Simulation summary

- face-centered cubic strontium: DFT (PBE) (remark: doubtful: the average over energy may be far from the value at the Fermi level itself, and can even change the other way) average DOS within approximately ±0.4 eV of the Fermi level 1.274 states/eV per atom